With DFT-PBEsol, we obtain for GeSiO4 in Cmmm, No. 65 a volume of the unit cell of 103.4 Å³ and a number of formula units Z of 2.

With PET-OMat-S (machine-learned potential), we obtain for Mg2Cd2S3Se in R3m a volume of the unit cell (hexagonal axes) of 611.8 Å³ and a number of formula units Z of 3.